DFT results

r²SCAN with HSE06 band edges predicts that the V_Ca defect in tetragonal Ba₂CaWO₆ (#87) has a transition level below conduction band (+4/+3) of 3.17 eV, a transition level above valence band (+3/-2) of 1.45 eV and a transition level below conduction band (+3/-2) of 2.87 eV.

r²SCAN with HSE06 band edges gives the Gd_Mg defect in hexagonal Mg₃BN₃ (#194) (2b position, fractional coordinates 0, 0, 0.25) (remark: 4f levels left out) a transition level below conduction band (+1/0) of 0.07 eV.

r²SCAN+rVV10 with HSE06 band edges gives the S_N defect in rhombohedral ZrNBr (#166) a transition level below conduction band (+1/0) of 0.10 eV.

Experimentally, TiO2 (phase not stated) has a defect level below the conduction band of 0.2 eV (for Nb, donor, impurity ionisation energy). r²SCAN with HSE06 band edges predicts that the Nb_Ti defect in anatase TiO₂ (remark: further charges may be stable) has a transition level below conduction band (+1/0) of 0.00 eV.

HSE06 hybrid DFT gives the V_Mg defect in tetragonal Ag₂MgSiS₄ (#82) (remark: further charges may be stable) a transition level below conduction band (+2/0) of 2.64 eV, a transition level above valence band (0/-1) of 0.83 eV, a transition level below conduction band (0/-1) of 2.10 eV, a transition level above valence band (-1/-2) of 0.93 eV and a transition level below conduction band (-1/-2) of 2.00 eV.

r²SCAN with HSE06 band edges predicts that interstitial Zr in Hf3ZrO8 (I-42m) (remark: further charges may be stable) has a transition level below conduction band (+4/+3) of 2.53 eV, a transition level above valence band (+3/+2) of 3.67 eV, a transition level below conduction band (+3/+2) of 2.49 eV, a transition level above valence band (+2/+1) of 4.31 eV and a transition level below conduction band (+2/+1) of 1.84 eV.

r²SCAN with HSE06 band edges predicts that the Zn_S defect in monoclinic Mg₂ZnS₃ (#9) (at (0.38, 0.08, 0.13), Wyckoff 4a) (remark: further charges may be stable) has a transition level below conduction band (+4/+2) of 3.50 eV, a transition level above valence band (+2/+1) of 2.14 eV, a transition level below conduction band (+2/+1) of 1.95 eV, a transition level above valence band (+1/0) of 2.50 eV and a transition level below conduction band (+1/0) of 1.59 eV.

r²SCAN+rVV10 with HSE06 band edges gives the S_O defect in triclinic C₁₂H₁₀Dy₂O₁₆ (#2) (2i site at (0.19, 0.44, 0.43)) (remark: 4f levels left out) a transition level below conduction band (+2/+1) of 4.54 eV, a transition level above valence band (+1/0) of 1.04 eV, a transition level below conduction band (+1/0) of 3.67 eV and a transition level above valence band (0/-1) of 4.12 eV.

r²SCAN with HSE06 band edges predicts that the Gaᵢ defect in 3R-CuGaO₂ (remark: further charges may be stable) has a transition level below conduction band (+3/+2) of 2.32 eV, a transition level above valence band (+2/+1) of 0.79 eV and a transition level below conduction band (+2/+1) of 1.66 eV.

HSE06 hybrid DFT gives the V_Y defect in double perovskite Ba₂YSbO₆ (#225) a transition level below conduction band (+3/+2) of 5.06 eV and a transition level below conduction band (+2/0) of 4.58 eV.

r²SCAN with HSE06 band edges predicts that the C_N defect in monoclinic ScWN₃ (#11) (on the 2e position, fractional coordinates 0.63, 0.25, 0.11) (remark: further charges may be stable) has a transition level below conduction band (+3/+2) of 2.25 eV, a transition level above valence band (+2/0) of 0.70 eV, a transition level below conduction band (+2/0) of 1.89 eV, a transition level above valence band (0/-1) of 0.99 eV and a transition level below conduction band (0/-1) of 1.59 eV.

HSE06 hybrid DFT gives Al on C's site in SiC (P3m1) (site 1c at 2/3 1/3 0.95) (remark: further charges may be stable) a transition level below conduction band (+3/+2) of 2.15 eV, a transition level above valence band (+2/+1) of 0.79 eV, a transition level below conduction band (+2/+1) of 1.85 eV, a transition level above valence band (+1/0) of 1.28 eV and a transition level below conduction band (+1/0) of 1.35 eV.

r²SCAN with HSE06 band edges gives Cl on O's site in Ba4Sb6O19 (I23) (site 2a at 0 0 0) (remark: further charges may be stable) a transition level below conduction band (+1/0) of 0.05 eV.

r²SCAN+rVV10 with HSE06 band edges gives the Oᵢ defect in tetragonal PrOBr (#129) (remark: further charges may be stable; 4f levels left out) a transition level below conduction band (+2/0) of 5.32 eV, a transition level above valence band (0/-1) of 2.86 eV, a transition level below conduction band (0/-1) of 2.67 eV, a transition level above valence band (-1/-2) of 3.31 eV and a transition level below conduction band (-1/-2) of 2.22 eV.

r²SCAN with HSE06 band edges gives the N_O defect in tetragonal Ba₃Y₂O₆ (#139) (on the 4e position, fractional coordinates 0, 0, 0.3) (remark: further charges may be stable) a transition level below conduction band (+3/+2) of 3.02 eV, a transition level above valence band (0/-1) of 1.81 eV and a transition level below conduction band (0/-1) of 2.17 eV.

r²SCAN+rVV10 with HSE06 band edges gives C vacancy in C9H8O4S (P-1) (site 2i at 0.36 1.0 0.68) (remark: further charges may be stable) a transition level below conduction band (0/-2) of 2.28 eV.